Computed values

| Compound | Symmetry | Theory | Result |
|---|---|---|---|
| SrAl₂O₄ | R3̄m, No. 166 | r2SCAN+U ΔSCF, scaled to measurement | estimated lowest 4f→5d absorption energy of Ce³⁺ 2.19 eV |
| Sr₂MgTe₃ | P3̄m1, No. 164 | DFT (PBEsol) | lowest optical-branch frequency at the BZ center (negative for an imaginary mode) 61.43 cm^-1; direction-averaged optical dielectric constant 7.029; average lattice thermal conductivity at 300 K 2.340 W/m·K; κL perpendicular to c at 300 K 2.070 W/m·K; κL along the c axis at 300 K 2.881 W/m·K; isotropic average of the lattice thermal conductivity tensor at 300 K in the absence of isotopic disorder 2.368 W/m·K |